* triclinic C16H24N2NiO14S2 (P-1): r²SCAN+rVV10 EFG Vzz (N) -2.55 ×10²¹ V/m², quadrupole asymmetry parameter for nitrogen 0.47, magnitude of CQ(N) 1.26 MHz, highest nuclear quadrupole resonance frequency of nitrogen 1.09 MHz, EFG Vzz (Ni) 2.40 ×10²¹ V/m², quadrupole asymmetry parameter for nickel 0.48
* triclinic C7H7N13O7 (P-1): r²SCAN+rVV10 mean Bader basin volume V_Bader of C 6.9 Å³, mean Bader basin volume V_Bader of H 2.1 Å³, mean Bader basin volume V_Bader of O 15.3 Å³, mean Bader basin volume V_Bader of N 11.5 Å³